Calculated properties

Within PBE, CsY2Te3 [P63/mmc] is found to have a volume of the unit cell of 437.3 Å³, a number of atoms in the cell of 12 and a volume per atom of 36.44 Å³.
Within SevenNet-l3i5 (machine-learned potential), hexagonal CrRuCN [P6_3mc] is found to have a volume of the unit cell of 77.33 Å³ and a number of formula units Z of 2.
trigonal Rh9TaNp2 [P-3m1] was studied in HSE06 (remark: doubtful), where its volume of the unit cell (Z = 1) equals 186.8 Å³.
orthorhombic Zr2YNaO6 [Pmm2] was studied in PBEsol, where its volume of the unit cell (Z = 1) equals 146.1 Å³.
Within PET-MAD-S 1.6 (machine-learned potential), rocksalt GaTe is found to have a volume of the unit cell (Z = 4) of 201.4 Å³ and a volume per atom of 25.17 Å³.
Within r2SCAN, Li5Au2Tl [I4/mmm] is found to have a volume of the unit cell of 267.5 Å³, a number of atoms in the cell of 16 and a volume per atom of 16.72 Å³.
Within r2SCAN+rVV10, cubic Zn3CdTe4 [P-43m] is found to have a volume of the unit cell of 237.4 Å³ and a number of formula units Z of 1.
rhombohedral SnCdCl6 [R-3] was studied in LDA, where its volume of the unit cell (hexagonal axes) equals 553.5 Å³, its number of atoms in the cell equals 24 and its volume per atom equals 23.06 Å³.
Within PBEsol, cubic Nb3Sb [Pm-3n] is found to have a volume of the unit cell of 143.7 Å³, a number of atoms in the cell of 8 and a volume per atom of 17.96 Å³.
HfTiAg2 [P4mm] was studied in r2SCAN, where its volume of the unit cell equals 72.64 Å³, its number of formula units Z equals 1 and its volume per atom equals 18.16 Å³.
tetragonal Cr2LaSiGeC [P4mm] was studied in MACE-MPA-0 (machine-learned potential), where its volume of the unit cell (Z = 1) equals 90.53 Å³ and its volume per atom equals 15.09 Å³.
C15 Pt2La was studied in LDA, where its volume of the unit cell equals 455.5 Å³, its number of atoms in the cell equals 24 and its volume per atom equals 18.98 Å³.
orthorhombic Zr2SrSnO6 [Cmmm] was studied in SevenNet-0+D3(BJ) (machine-learned potential), where its volume of the unit cell equals 282.6 Å³ and its number of formula units Z equals 2.
Within LDA, PtCd5 [P-6m2] is found to have a volume of the unit cell of 108.5 Å³, a number of formula units Z of 1 and a volume per atom of 18.08 Å³.
trigonal TaCuS2 [P-3m1] was studied in r2SCAN, where its volume of the unit cell (8 atoms) equals 141.5 Å³ and its volume per atom equals 17.69 Å³.
monoclinic PdAgCo8 [C2/m] was studied in MACE-MPA-0 (machine-learned potential), where its volume of the unit cell equals 245.0 Å³ and its number of atoms in the cell equals 20.
Within B1WC, hexagonal CaO [P6_3/mmc] is found to have a volume of the unit cell (4 atoms) of 53.94 Å³.
tetragonal Ga4Co3Mn [P4/mmm] was studied in PBEsol, where its volume of the unit cell equals 94.20 Å³ and its number of atoms in the cell equals 8.
sodalite-type WAl6Ca4O16 [I-43m] was studied in rVV10, where its volume of the unit cell equals 839.2 Å³ and its number of formula units Z equals 2.
Within PBEsol, trigonal BiCaKI6 [P312] is found to have a volume of the unit cell (Z = 1) of 405.3 Å³.
Within WC, orthorhombic Sr2OI2 [Cmmm] is found to have a volume of the unit cell of 291.8 Å³ and a number of atoms in the cell of 10.
tetragonal Ga2In2BAs5 [I-4m2] was studied in GFN1-xTB (tight binding), where its volume of the unit cell (Z = 2) equals 447.7 Å³.
tetragonal Hg5BaTe [P4/nmm] was studied in r2SCAN+rVV10, where its volume of the unit cell equals 421.1 Å³ and its number of atoms in the cell equals 14.
Within r2SCAN, Na2Be2O3 [P21/c] is found to have a volume of the unit cell of 124.8 Å³ and a number of atoms in the cell of 14.